Simulation summary

When the F4̄3m ZnS(100)/Fm3̄m MnSe(100) interface is calculated with r²SCAN+rVV10 with HSE06 band edges, the valence band offset (ZnS relative to MnSe) is -1.12 eV and the conduction band offset (ZnS relative to MnSe) is 0.09 eV.
When NaLiHfO₃ in #15 is calculated with r²SCAN shifted to the HSE06 gap, the threshold energy for direct absorption of 1 per micrometer is 6.56 eV, the calculated absorption threshold measured from the band-gap energy is 0.40 eV, the threshold energy for direct absorption of 10 per micrometer is 6.87 eV, the linear absorption coefficient (direct transitions, 589 nm) is 0.00 per μm and the theoretical maximum power conversion efficiency of a 0.5 μm thick solar cell from direct absorption is 0.0 %.
We ran r2SCAN meta-GGA on KMoSbO₆ in #46 and found that its energy separation between the two highest valence bands is 0.08 eV.
When La₃Co₂ScO₉ in #164 is calculated with r²SCAN+U (remark: has imaginary modes; without LO-TO splitting), the ω_max(Γ) is 824 cm⁻¹.
We ran r2SCAN meta-GGA on Ag2Cr2SbS6 in C2/m (at 600 K) and found that its cutoff frequency for 50% of the phonon heat transport is 72 cm⁻¹ and its cutoff frequency for 90% of the phonon heat transport is 162 cm⁻¹.
When Zr4V2In3C3 in C2/c is calculated with r2SCAN meta-GGA, the average Bader volume of Zr is 14.1 Å^3, the average Bader volume of V is 11.4 Å^3, the average Bader volume of In is 26.3 Å^3 and the average Bader volume of C is 13.6 Å^3.
When SrCoPdGa in #11 (2:2 superlattice) is calculated with DFT (PBEsol), the volume per atom is 20.3 Å3/atom.
When CoAsS in #198 is calculated with HSE06 + spin-orbit coupling, the ratio of electrical conductivity to relaxation time at 900 K without doping is 0.00068 ×10¹⁸ per Ω m s.
We ran r2SCAN meta-GGA on GaTi₂S₄ in #227 and found that its volume per atom is 18.8 Å3/atom.
We ran r²SCAN+rVV10 shifted to the HSE06 gap on Cs₂TaSeCl₅ in #107 and found that its no(589 nm) is 1.93 and its refractive index nc at 589 nm is 2.26.
We ran r2SCAN meta-GGA on Ca2GeO4 in P21/c and found that its root mean square displacement (RMSD) of Ca along the crystallographic a axis at 298 K is 0.092 Å, its rms vibrational amplitude of Ca in the b direction at 298 K is 0.084 Å, its rms vibrational amplitude of calcium in the c direction at 298 K is 0.090 Å, its root mean square displacement (RMSD) of Ge along the crystallographic a axis at 298 K is 0.070 Å, its rms vibrational amplitude of Ge in the b direction at 298 K is 0.065 Å and its rms vibrational amplitude of germanium in the c direction at 298 K is 0.075 Å.
We ran r2SCAN meta-GGA on Mg₂Pd₂In in #71 and found that its unscreened plasma energy of the conduction electrons is 6.43 eV, its minimum principal-axis bare plasma energy ħω_p,min is 4.89 eV, its position of the lowest plasmon resonance is 11.07 eV, its plasmonic quality factor −ε1/ε2 at 633 nm is 0.93 and its percentage of solar radiation absorbed by an opaque slab is 32 %.
We ran HSE06 hybrid DFT on ordered Cd₀.₆Hg₀.₄Te in #160 and found that its calculated min. direct gap is 0.634 eV and its harmonic mean of the directional hole effective masses is 0.132 m_e.
When fluorine substituting for oxygen (F(O)) in BaZnP₂O₇ in #2 (crystallographic site 2i, (x, y, z) = (0.3, 0.65, 0.43)) is calculated with r²SCAN with HSE06 band edges, the (+1/-1) CTL above the VBM is 4.43 eV and the (+1/-1) CTL below the CBM is 2.07 eV.
We ran r2SCAN meta-GGA on Ca₂Ni₄AlSi₃ in #115 and found that its DOS(EF) is 0.59 per eV per atom.
We ran r2SCAN meta-GGA on CaCu₆O₈ in #225 and found that its bulk modulus is 141 GPa.
When NdPt₂In₇(107) in #139 is calculated with r²SCAN+rVV10, the surface energy per unit area is 1.18 J/m^2.
We ran optPBE-vdW on AgBi₃S₆ in #2 (uniaxial strain ∥ [010]: +0.8%) and found that its lowest zone-center optical phonon frequency (negative if imaginary) is 27.77 cm⁻¹.
We ran r2SCAN meta-GGA on Ti3TaC4 in Pm-3m and found that its average second-order on-site IFC of Ti atoms is 255 N/m, its average second-order on-site IFC of Ta atoms is 324 N/m and its average second-order on-site IFC of C atoms is 259 N/m.
We ran r²SCAN+rVV10 on P4mm BaTiO₃(100) grown on P3̄m1 La₂O₃(0001) and found that its work of separation is 1.55 J/m^2, its shortest nearest-neighbour distance across the interface is 1.85 Å and its interface dipole (ID) is 0.827 eV.
When Y₃Mg₃Co in #227 is calculated with r2SCAN meta-GGA, the DOS(EF) is 0.81 per eV per atom.
When CF₅NS₂ in #2 (+2% (100) biaxial strain, out-of-plane dimension fixed) is calculated with HSE06+BSE, the Eb^exc of the direct-exciton ground state is 3.702 eV.
When C₂₂H₂₄CuN₄O₄ in #2 is calculated with r²SCAN+rVV10, the second-order elastic constant C44 is 6.9 GPa, the second-order elastic constant C55 is 12.4 GPa, the second-order elastic constant C66 is 11.3 GPa, the second-order elastic constant C14 is 4.2 GPa, the second-order elastic constant C15 is 4.2 GPa and the second-order elastic constant C16 is -7.2 GPa.
We ran r²SCAN+rVV10 on SrSnS₂ in #8 and found that its energy above hull (E_hull) is 30 meV atom⁻¹, its cohesion energy is 4.37 eV per atom, its ρ is 4.29 g/cc and its heat of formation with spin-orbit effects included is -1.477 eV per atom.